crystal	symmetry	functional	remark	result
La2TbAu2As4	C2/m	DFT-LDA	-	unit-cell volume 422.3 Å³; number of atoms in the cell 18
SrCuN	P-6m2	r2SCAN meta-GGA	-	unit cell volume 45.39 Å³; number of formula units Z 1; volume per atom 15.13 Å³
Li2Zn	R3m	GGA-PBE	doubtful	conventional cell volume (hexagonal axes) 148.6 Å³; number of atoms in the cell 9; volume per atom 16.51 Å³
LaMg2Ru	Cmcm	r2SCAN meta-GGA	-	cell volume V (16 atoms) 370.9 Å³; volume per atom 23.18 Å³
Li2TeS3	P2_1/c	GGA-PBEsol	-	unit cell volume 464.9 Å³; number of formula units Z 4
Na3In3SeS5	P31m	SOGGA11	-	cell volume V 271.8 Å³; number of atoms in the cell 12
Ca6Au5Ga	Immm	r2SCAN meta-GGA	-	unit-cell volume 565.7 Å³; number of atoms in the cell 24
CuGe3	Pmma	r2SCAN meta-GGA	-	cell volume 640.0 Å³; number of formula units Z 8
Zr4CN3	Pmmm	GGA-PBEsol	-	conventional cell volume (Z = 1) 96.24 Å³
NaLu2O2N	P-3m1	r2SCAN meta-GGA	-	volume of the conventional unit cell 78.96 Å³; number of formula units Z 1; volume per atom 13.16 Å³
InGaSc2N4	Pm	GGA-PBEsol	-	unit cell volume 109.6 Å³; number of formula units Z 1
Ta3SnS6	P6_3/mcm	GGA-PBEsol	-	volume of the unit cell 411.9 Å³; number of formula units Z 2; volume per atom 20.60 Å³
anatase-type ZrO2	-	GGA-PBE	-	cell volume V 176.7 Å³; number of formula units Z 4
BaCuPSe4	I-4	r2SCAN0	-	conventional cell volume (Z = 2) 420.6 Å³
Zr2CuZn	P4/mmm	r2SCAN meta-GGA	-	unit-cell volume (Z = 1) 71.16 Å³
KZnP	P63/mmc	r2SCAN meta-GGA	-	unit cell volume 145.0 Å³; number of atoms in the cell 6